{"formula": "Sc₂LaN₃", "sg": "P3̄", "xc": "r2SCAN", "density [g/cm³]": 5.31, "formation energy ΔEcp relative to the most competing phases [meV/atom]": 108, "cohesive energy per atom [eV/atom]": 6.25, "density of states at the Fermi level [per eV per atom]": 0.03}
{"formula": "Cu2TiTe3", "sg": "C2/m", "xc": "r²SCAN+rVV10", "density [g/cm³]": 6.64, "formation energy ΔEcp relative to the most competing phases [meV/atom]": -29, "cohesive energy per atom [eV/atom]": 3.91, "density of states at the Fermi level [per eV per atom]": 0.05}
{"formula": "a-Ga₁₂Te₁₄Se₇₄ (at.%)", "xc": "r²SCAN+rVV10", "remark": "a learned potential made the glass", "density [g/cm³]": 4.658, "Young's modulus [GPa]": 16.945, "average coordination number": 2.373, "bond length averaged over all bonds [Å]": 2.451, "formation energy [eV/atom]": -0.105}
{"formula": "Ca2GeSiN4", "sg": "I-4", "xc": "r²SCAN+rVV10", "density [g/cm³]": 3.96, "formation energy ΔEcp relative to the most competing phases [meV/atom]": 13, "cohesive energy per atom [eV/atom]": 5.24}
{"formula": "a-Al₀.₅₇Si₀.₄₃O₁.₁₂₃N₀.₃₉₅", "xc": "a learned potential", "density [g/cm³]": 2.785, "number density (ρN) [atoms/nm³]": 82.885, "mean cationic coordination number": 4.179}
{"formula": "Zn2Sn2SeTe3", "sg": "R3m", "xc": "PBEsol", "density [g/cm³]": 6.785, "average nearest-neighbour interatomic distance [Å]": 2.899, "cell parameter a [Å]": 4.147, "length of lattice vector c [Å]": 40.92, "⟨d⟩ from the Zn site to its 6 NNs [Å]": 2.834}
{"formula": "a-Si₀.₆₄Al₀.₃₆O₁.₅₆N₀.₁₇₃", "xc": "r²SCAN+rVV10", "remark": "a learned potential made the glass", "density [g/cm³]": 2.591, "Young's modulus [GPa]": 104.137, "mean cationic coordination number ⟨CN⟩": 4.060, "bond length averaged over all bonds [Å]": 1.693, "formation energy [eV/atom]": -2.786}
{"formula": "Zn₃NiCa₂Ge₄", "sg": "P4̄m2", "xc": "r2SCAN", "density [g/cm³]": 5.67}